crystal; symmetry; case; method; remark; result
CrFeSb4; P2/m; -; r²SCAN; -; density of electronic states at ε_F 0.53 per eV per atom
CaPd7Bi2; I4/mmm; -; r²SCAN; -; "absorption cross section per unit volume of a small sphere in water from 400 to 700 nm 17 μm²/μm³; absorption cross section per unit volume of a small sphere in water from 700 to 1350 nm 5.4 μm²/μm³"
Ag2In2STe3; C2; -; rSCAN; doubtful: it includes the strain energy of another functional's geometry; formation enthalpy -0.41 eV/atom
silver(I) dichromate (Ag2Cr2O7); P-1; neutral Va_Ag center, 2i site at (0.25, 0.65, 0.18), Ag-rich conditions; r²SCAN; -; "formation energy before geometry optimization 1.85 eV; variation of the total magnetic moment 0.9 μ_B"
Al4Sb3P; P-43m; -; PET-MAD-S 1.6 (machine-learned potential); -; "transverse wave speed c_T in a polycrystalline solid 2.840 km s⁻¹; Debye temperature from elastic constants 313.4 K"
Cr4GeTe8; F-43m; at 300 K; r2SCAN+rVV10; -; "phonon frequency below which 50% of the heat is carried for a grain size of 100 nm 39 cm^-1; phonon frequency below which 90% of the heat is carried for a grain size of 100 nm 80 cm^-1"
CeNi2Sn2; P4/nmm; -; r²SCAN; -; Ce spin moment magnitude (with SOC) 0.94 μ_B
Fe2P5O15; Pc; -; r2SCAN+U; -; calculated E_g^dir 2.18 eV